At the PET-OMAD-S (machine-learned potential) level, K5NaSe3 (P-62m) shows a unit-cell volume (Z = 1) of 319.3 Å³. According to r2SCAN meta-GGA, ZrNi2Cd3 (P6/mmm) has a unit-cell volume of 107.1 Å³, a number of formula units Z of 1 and a volume per atom of 17.85 Å³. According to r2SCAN+rVV10, Rb6Po2S (P-3m1) has a unit-cell volume (Z = 1) of 435.0 Å³ and a volume per atom of 48.33 Å³. According to r2SCAN+rVV10, CsAsBr4 (P21/c) has a unit-cell volume (Z = 4) of 852.7 Å³. At the r2SCAN meta-GGA level, VS (vanadium monosulfide) (P63/mmc) shows a unit-cell volume (4 atoms) of 62.68 Å³. At the r2SCAN+rVV10 level, NaLa(CO3)2 (Pmc21) shows a unit-cell volume of 235.6 Å³ and a number of atoms in the cell of 20. According to optB88-vdW, Ge2Si3C5 (P3m1) has a unit-cell volume (10 atoms) of 112.0 Å³. At the GGA-PBE level, Ba2Ti2Co2As4O (I4/mmm) shows a unit-cell volume of 441.2 Å³, a number of atoms in the cell of 22 and a volume per atom of 20.06 Å³. At the HSE06 hybrid DFT level, Ta2AlC MAX phase (P63/mmc) shows a unit-cell volume of 113.9 Å³ and a number of formula units Z of 2. According to GGA-PBEsol, CaDyS2 (Fd-3m) has a unit-cell volume of 1345 Å³, a number of formula units Z of 16 and a volume per atom of 21.02 Å³. At the r2SCAN+rVV10 level, Ti4SnSe6Te4 (P3m1) shows a unit-cell volume of 380.5 Å³ and a number of atoms in the cell of 15. At the GGA-PBE level, Co3Se4 (tricobalt tetraselenide) (C2/m) shows a unit-cell volume of 225.9 Å³ and a number of atoms in the cell of 14. According to GGA-PBE, GeSi7C8 (P3m1) has a unit-cell volume of 172.4 Å³, a number of formula units Z of 1 and a volume per atom of 10.78 Å³. According to GGA-PBEsol, TaMoN2 (P4/mmm) has a unit-cell volume (Z = 1) of 40.80 Å³. At the r2SCAN meta-GGA level, Cs2KZn2F7 (I4/mmm) shows a unit-cell volume of 393.6 Å³, a number of formula units Z of 2 and a volume per atom of 16.40 Å³. According to r2SCAN meta-GGA, LiAuAl (F-43m) has a unit-cell volume of 217.7 Å³ and a number of atoms in the cell of 12. At the PET-OMat-S (machine-learned potential) level, LiAg3 (P63/mmc) shows a unit-cell volume of 136.8 Å³ and a number of atoms in the cell of 8. At the r2SCAN meta-GGA level, Ga2AlN2Sb (P3m1) shows a unit-cell volume of 196.4 Å³, a number of formula units Z of 2 and a volume per atom of 16.36 Å³. At the GGA-PBEsol level, HfNbV2N4 (P4/mmm) shows a unit-cell volume of 79.06 Å³ and a number of formula units Z of 1. At the GGA-PBEsol level, Nb2Ir2In (P4/mbm) shows a unit-cell volume (10 atoms) of 171.5 Å³. At the GGA-PBEsol level, Ta3Co8Al (C2/m) shows a unit-cell volume of 283.4 Å³, a number of atoms in the cell of 24 and a volume per atom of 11.81 Å³. According to r2SCAN meta-GGA, Ca2Ga(CN2)2N (Pmmn) has a unit-cell volume (20 atoms) of 265.6 Å³ and a volume per atom of 13.28 Å³. According to MACE-MPA-0 (machine-learned potential), ZrW5N6 (C2/m) has a unit-cell volume (Z = 2) of 263.7 Å³. According to r2SCAN meta-GGA, La8Ni26Br3 (P2/m) has a unit-cell volume of 648.6 Å³ and a number of atoms in the cell of 37. At the r2SCAN+rVV10 level, Cs3Zn(NO3)I4 (Pnma) shows a unit-cell volume of 1613 Å³ and a number of atoms in the cell of 48. At the GGA-PBEsol level, Ni3PtAl8 (Pm-3m) shows a unit-cell volume (Z = 1) of 185.4 Å³. According to PET-MAD-S 1.6 (machine-learned potential), Mg2NbPd3 (P4/mmm) has a unit-cell volume of 95.19 Å³, a number of atoms in the cell of 6 and a volume per atom of 15.87 Å³. According to r2SCAN meta-GGA, ZnBeAlF7 (P21/m) has a unit-cell volume of 227.6 Å³ and a number of atoms in the cell of 20. According to PBE+D3(BJ), Pt2SSe2Te (P3m1) has a unit-cell volume of 120.3 Å³ and a number of formula units Z of 1. According to r2SCAN meta-GGA, Sr2Ni4AlGe3 (P-4m2) has a unit-cell volume (Z = 1) of 172.8 Å³. According to GGA-PBE, Sc3NbN4 (Pm-3m) has a unit-cell volume of 88.64 Å³ and a number of atoms in the cell of 8. At the r2SCAN+rVV10+SOC level, Ta3Si4 (I4/mmm) shows a unit-cell volume of 210.3 Å³ and a number of formula units Z of 2.